Simulation summary

r²SCAN gives HfZr2N4 (hafnium zirconium nitride) (Cmcm) a mh* (∥ c) of 0.37 m_0, a b-axis hole mass mh,b of 2.1 m_0 and a m*h,a of 2.7 m_0.